Computed values

CoNi3Mn2 in P3m1, No. 156; PBEsol; D(E) averaged from about 0.2 eV below to about 0.2 eV above E_F 1.282 states/eV per atom; spin polarization ratio near the Fermi energy -35.71 %; largest atomic spin magnetic moment 1.621 μB
In2TeO6 in P321, In vacancy, site 3f at 0.71 0 0.5; HSE06; transition level ε(2-/3-) measured from the VBM 2.19 eV; transition level ε(2-/3-) measured down from the CBM 0.90 eV
YbMgGe in Pnma, No. 62; r2SCAN; cell volume per atom 22.3 Å³ per atom
ScMo2O7F in P2/c, No. 13; r2SCAN; Fröhlich coupling constant α for electrons 3.01; stabilisation energy of the electron polaron 236 meV; mean LO phonon frequency ω_LO 76 meV
W2SiP in P4mm; r2SCAN+D3(BJ)-ATM; cell volume per atom 13.8 Å³ per atom
β-plumbic oxide in P42/mnm, No. 136, 300 K; r2SCAN; κ_L along a 12 W/mK; κ_L along b 12 W/mK; κ_L,c 15 W/mK
Ca5Ge3 in I4/mcm, No. 140; r2SCAN; total magnetic moment per atom 0.00 μ_B/atom
Ti4RhCu in Cmmm, No. 65; r2SCAN; mean Bader charge on rhodium atoms -1.87 e; mean Bader charge on copper atoms -1.01 e
SrCa in Pmma, No. 51; r2SCAN; unscreened free-carrier plasma energy ħω_p 1.46 eV; lowest principal unscreened plasma frequency 1.26 eV; position of the lowest plasmon resonance 4.42 eV; transparency bandwidth above the plasmon resonance 0.00 eV; −Re(ε)/Im(ε) at a wavelength of 633 nm 0.72; solar absorptance of an opaque sample 41 %
melt-quenched amorphous Ge40Te38Se22 (at.%); r2SCAN (remark: a learned potential made the glass); zero-frequency dielectric constant 20.114
Al5P2As2Sb in R3m, No. 160; r2SCAN; a 4.024 angstrom; cell length c 49.44 angstrom; density 3.365 g/cm^3; mean nearest-neighbour (NN) spacing 2.430 angstrom; minimum first-shell coordination distance d_min of As 2.458 angstrom; longest As–X distance (X = first-shell neighbor) 2.463 angstrom
half-Heusler TiNiGe; HSE06; calculated energy band gap 0.86 eV
CaZrF6 in Cmme; r2SCAN (remark: has imaginary modes); maximum imaginary frequency in the phonon spectrum (given as negative) -37 cm⁻¹; phonon cutoff frequency 645 cm⁻¹; ω_LO,max at Γ 645 cm⁻¹
Ti4NiAg in P4/mmm, No. 123, under biaxial strain of -1% in the (110) plane; r2SCAN; a 2.973 angstrom; cell length c 10.62 angstrom; density 6.330 g/cm^3; mean nearest-neighbour (NN) spacing 2.686 angstrom; minimum first-shell coordination distance d_min of Ti 2.576 angstrom; longest Ti–X distance (X = first-shell neighbor) 3.039 angstrom
Ca2TeO5 in C2/c, electrons; HSE06 with spin–orbit coupling; thermopower at 900 K for a doping level of 1e+18 cm⁻³ -560 μV K⁻¹; thermopower at 900 K for a doping level of 1e+19 cm⁻³ -363 μV K⁻¹; thermopower at 900 K for a doping level of 1e+20 cm⁻³ -178 μV K⁻¹; thermopower at 900 K for a doping level of 1e+21 cm⁻³ -54 μV K⁻¹
Al2Si2O7 in C2/m, Ti on Al's site; HSE06 (remark: The perfect crystal gains by a distortion that a defect or a carrier set off in another calculation, so it is probably unstable at 0 K, and these numbers are for the undistorted form); transition level ε(+/0) measured from the VBM 2.85 eV; donor ionization energy (+/0) 4.44 eV; acceptor ionization energy (0/-) 5.61 eV; transition level ε(0/-) measured down from the CBM 1.68 eV; transition level ε(-/3-) measured from the VBM 6.82 eV; transition level ε(-/3-) measured down from the CBM 0.47 eV